Computed values

According to r2SCAN0, Y3RuO6 (R-3) has a computed gap between filled and empty levels of 3.325 eV and a largest spin moment on one atom of 1.727 μB.
At the r²SCAN level, vanadium substituting for copper in chalcopyrite copper aluminum disulfide (#122) (1 in 10) shows a computed gap between filled and empty levels of 0.331 eV.
At the r2SCAN+D3(BJ) level, a neutral vanadium vacancy (Vac_V) in trigonal VCl3 (vanadium(III) chloride) (#162) (24-atom cell) (remark: doubtful: the run may have ended in a false, metastable or unconverged electronic or spin state) shows a computed gap between filled and empty levels of 0.000 eV.
According to r²SCAN, a neutral As vacancy (site 1 of 3) in In2Al5P4As3 (R3m) (42-atom cell) has a computed gap between filled and empty levels of 0.000 eV.
At the PBE0 level, sulfur substituting for carbon (S_C) (site 1 of 3) in moissanite-6H (silicon carbide) (1 in 24) shows a computed gap between filled and empty levels of 1.473 eV.
At the DFT-LDA level, a neutral antimony vacancy (V_Sb) (site 5 of 6) in triclinic Al4GaInSb6 (#1) (24-atom cell) shows a computed gap between filled and empty levels of 0.000 eV.
At the vdW-DF-C09 level, monoclinic In5As4Sb (#8) shows a computed gap between filled and empty levels of 0.000 eV.
At the HSE level, orthorhombic Ag3AsS4 (silver thioarsenate) (#31) shows a computed gap between filled and empty levels of 1.652 eV.